DFT results

fcc Al, at a pressure of 12 GPa by GGA-PBEsol → single-crystal elastic constant C44 67.04 GPa, Hill-averaged Poisson ratio 0.309, speed of sound (longitudinal, polycrystalline) 8.246 km s⁻¹, transverse sound velocity vt of the polycrystalline aggregate 4.335 km s⁻¹, Debye temperature derived from elastic moduli 592.4 K [measured: Al (Fm-3m) at ambient pressure: C44 28.5 GPa (single crystal, 293 K, ultrasonic), longitudinal speed of sound 6.42 km/s (298 K), transverse speed of sound 3.1 km/s (torsion wave in bar), Debye temperature 398 K (representative value); Al (face-centered cubic, Fm-3m) at ambient pressure: Poisson's ratio 0.34]
NbF₄ in No. 71 by r2SCAN+rVV10 → net magnetization 0.00 μB/atom
AgZr2Se4 in P2/m by r2SCAN+rVV10 → V/N 23.6 Å³/atom
antiperovskite Ca₃NSb, (111) plane strained biaxially by -3%, remaining dimensions unchanged by PBE0@PBE → calculated energy gap 1.83 eV